Calculated properties

LaPt2B2C (I4/mmm) | r2SCAN | ω_log (r2SCAN) 21.4 meV | clean-limit London penetration depth (r2SCAN) 55 nm | r2SCAN superconducting coherence length in the clean limit 44 nm | Fermi-surface variation of the superconducting energy gap Δ calculated with r2SCAN 96 % | λ⟨ω²⟩ (r2SCAN) 1126 meV²
monoclinic Dy2Pd2Ga (C2/c, #15) | r2SCAN | ω_log (r2SCAN) 9.9 meV | clean-limit London penetration depth (r2SCAN) 79 nm | r2SCAN superconducting coherence length in the clean limit 543 nm | λ × mean-squared phonon energy 67.7 meV²